DFT results

| compound | space group | method | result |
|---|---|---|---|
| HfInSn | Cmcm | HSE12s | unit-cell volume 267.7 Å³; number of atoms in the cell 12 |
| MnFe2PtPd8 | Pmm2 | GGA-PBEsol | unit cell volume (12 atoms) 169.7 Å³ |
| MgO2 | Cmcm | r2SCAN meta-GGA | volume of the unit cell 121.2 Å³; number of formula units Z 4 |
| body-centered cubic Ru | - | DFT-LDA | volume of the conventional unit cell 27.07 Å³; number of atoms in the cell 2 |
| MnV2TeO7 | P-1 | r2SCAN+U | unit cell volume 288.9 Å³; number of formula units Z 2; volume per atom 13.13 Å³ |
| BaCaSc6Au8Ge8 | P3 | r2SCAN meta-GGA | unit cell volume (72 atoms) 1454 Å³; volume per atom 20.19 Å³ |
| AgGaGeSe4 | I-4 | vdW-DF-C09 | cell volume (14 atoms) 353.5 Å³ |
| GeCO4 | C2 | MACE-MPA-0+D3(BJ) (machine-learned potential) | cell volume V 343.8 Å³; number of formula units Z 4 |
| D019 WCo3 | P63/mmc | PET-OMat-S (machine-learned potential) | cell volume 92.18 Å³; number of formula units Z 2 |
| BeSiAs2 | Amm2 | revTPSS | volume of the conventional unit cell 608.1 Å³; number of atoms in the cell 32; volume per atom 19.00 Å³ |
| InNb4S8 | P63/mmc | r2SCAN meta-GGA | unit cell volume (26 atoms) 516.6 Å³ |
| TiTeS | P3m1 | r2SCAN+rVV10 | volume of the conventional unit cell 70.29 Å³; number of formula units Z 1 |